At the PBEsol+DMFT level, Sn<sub>8</sub>NiMn<sub>3</sub> in P422 (remark: not the ground state) shows a theoretical electronic band gap of 0.0 eV. At the DFT-r2SCAN level, Pd<sub>6</sub>TaTe in P4/mmm shows a theoretical electronic band gap of 0.0 eV. According to r2SCAN+rVV10, MgCsSb in P4/nmm has a theoretical electronic band gap of 1.1 eV. At the DFT-HSE06 level, Au<sub>2</sub>BaGeSe<sub>4</sub> in I222 shows a theoretical electronic band gap of 1.0 eV. In the lab, unstrained Ca3N2 (α, anti-bixbyite, Ia-3) shows a band gap of 1.55 eV. According to DFT-PBEsol, Ca3N2 in P-3m1 (+2.4% biaxial strain in the (10-10) plane) has a theoretical electronic band gap of 1.5 eV. At the DFT-r2SCAN level, PdZr<sub>2</sub>Sc in I4/mmm shows a theoretical electronic band gap of 0.0 eV. At the HISS+SOC level, Bi<sub>2</sub>AuCuTe<sub>6</sub> in Cm (uniaxial [001] strain of +0.8%) (remark: doubtful: the gap is so narrow that the bands may be crossed or inverted) shows a theoretical electronic band gap of 0.1 eV. According to HISS, ordered CdSnP<sub>1.5</sub>Sb<sub>0.5</sub> in C2 (+4.5% biaxial strain in (010), no Poisson relaxation) has a theoretical electronic band gap of 0.7 eV. At the DD-RSH-CAM with spin-orbit coupling level, Al<sub>2</sub>InScO<sub>6</sub> in Pna2<sub>1</sub> shows a theoretical electronic band gap of 6.8 eV. According to DFT-HSE06, Ni<sub>2</sub>ZnF<sub>6</sub> in P4<sub>2</sub>/mnm has a theoretical electronic band gap of 6.0 eV. At the DFT-HSE06 level, Ru<sub>3</sub>WMo<sub>4</sub> in I4/mmm (fixed Ta<sub>4</sub>WRu<sub>3</sub> cell) shows a theoretical electronic band gap of 0.0 eV. At the DFT-HSE06 level, InCo<sub>2</sub>Ta in Fm-3m shows a theoretical electronic band gap of 0.0 eV. At the HSE03 level, Fe3GaSi2 in P6/mmm (+1.6% biaxial strain in the (0001) plane) shows a theoretical electronic band gap of 0.0 eV. At the LC-ωPBE level, B5P2AsBi2 in C2 (at 20 GPa) shows a theoretical electronic band gap of 5.7 eV. According to DFT-r2SCAN, SnPb<sub>2</sub>F<sub>8</sub> in C2/m has a theoretical electronic band gap of 4.6 eV. At the DFT-HSE06 level, CsBiSe2 in R3m shows a theoretical electronic band gap of 1.6 eV.